First-principles data

Q: What does r2SCAN give for the O_N defect in cubic vanadium gallium nitride V₃Ga₂N (P4₁32, #213) (1 in every 4 substituted)?
A: The substitutional energy is -1.06 eV.

Task: estimate the r²SCAN+rVV10 result for rhombohedral potassium lithium arsenide K₃Li₃As₂ (R3̄m, #166).
Answer: mean net atomic charge of K from Bader analysis 0.74 e, mean net atomic charge of Li from Bader analysis 0.84 e and mean net atomic charge of As from Bader analysis -2.38 e

Q: What does r²SCAN+rVV10 give for hexagonal cesium potassium gallium antimonide Cs₆K₃GaSb₄ (P6₃/mmc, #194)?
A: The abs(CQ) for K is 2.58 MHz, the highest zero-field quadrupole resonance frequency of the K nuclei is 1.30 MHz, the Vzz at the Ga nucleus is 12.4 ×10²¹ V/m², the gallium electric field gradient (EFG) asymmetry parameter is 0.00, the abs(CQ) for Ga is 51.4 MHz and the highest zero-field quadrupole resonance frequency of the Ga nuclei is 25.7 MHz.

Q: What does r²SCAN+U give for the (011̄5) rhombohedral BaNi₂(PO₄)₂ surface (R3̄, #148) (O-terminated, with O beneath)?
A: The E − E_VBM of occupied surface states is 0.64 eV, the depth of empty surface states below the conduction band minimum is 1.10 eV and the half the trace of the surface stress tensor (tensile positive) is 0.8 N/m.

Task: estimate the r²SCAN+rVV10 result for monoclinic cesium beryllium iodide CsBeI₃ (C2/m, #12).
Answer: abs(CQ) for Be 0.213 MHz and highest zero-field quadrupole resonance frequency of the Be nuclei 0.116 MHz

Task: estimate the r2SCAN result for SrCaMgAl (F-43m).
Answer: distance between the nearest calcium and magnesium atoms 3.41 angstrom, distance between the nearest strontium and aluminum atoms 3.41 angstrom and distance between the nearest strontium and magnesium atoms 3.41 angstrom

Task: estimate the r²SCAN+D3(BJ) result for rhombohedral OsAs₆O₁₂ (R3̄, #148).
Answer: net spin moment 0.11 μB/atom

Task: estimate the r2SCAN result for orthorhombic platinum digermanide (PtGe₂) (Pnnm, #58) (600 K).
Answer: median heat-carrier speed in the least thermally conductive direction 1.5 km/s and median lifetime of heat-carrying phonons along the direction of lowest thermal conductivity 5.1 ps

Q: What does r²SCAN+U give for hexagonal rubidium vanadium fluoride RbV₃F₉ (P6/mmm, #191)?
A: The plasma frequency is 1.16 eV, the root mean square (RMS) electron velocity on the Fermi surface is 1.54 ×10⁵ m/s, the bulk resistivity × electron mean free path is 65.2 ×10⁻¹⁶ Ω m², the smallest intraband plasma frequency is 0.65 eV, the largest intraband plasma frequency is 1.78 eV and the best-axis ρλ is 28.5 ×10⁻¹⁶ Ω m².

Q: What does SOGGA give for orthorhombic dicobalt germanide (Co₂Ge) (Pnma, #62) (+1.6% uniaxial strain parallel to [010])?
A: The DOS near EF (about ±0.4 eV) is 1.083 states/eV per atom, the spin polarization near the Fermi level is -22.10 % and the highest spin moment of any atom is 0.645 Bohr magnetons.

Task: estimate the HSE06 result for rhombohedral cadmium zirconate (CdZrO₃) (R3̄, #148).
Answer: calculated direct gap Eg^dir 4.96 eV, calculated Eg (with SOC) 4.75 eV, ρ_calc 6.30 g/cc and formation energy with respect to competing phases 15 meV/atom

Task: estimate the r2SCAN result for orthorhombic Cr-Rh-Pt compound Cr₅Rh₆Pt (Immm, #71) (remark: metallic, and in good metals electrons carry most of the heat).
Answer: bulk/shear modulus ratio 1.71, longitudinal wave speed cL 5.75 km/s, transverse sound velocity 3.30 km/s, average speed of sound 3.66 km/s, T_Debye 456 K and minimum lattice thermal conductivity 1.2 W/mK